First-principles data

wurtzite zinc selenide in P6_3mc, hexagonal; DFT-LDA; lowest optical phonon at the zone centre (negative if imaginary): 47.39 cm⁻¹
ZnSiN2 in P3m1; PET-OMat-S (machine-learned potential); lowest optical phonon at the zone centre (negative if imaginary): 169.8 cm⁻¹
HfSeO, two-dimensional structure, in-plane ε_xx = ε_yy = +2%; DFT (PBE); lowest optical phonon at the zone centre (negative if imaginary): 118.7 cm⁻¹
Mg2Sb in Fm-3m; DFT (PBEsol); lowest optical phonon at the zone centre (negative if imaginary): 167.4 cm⁻¹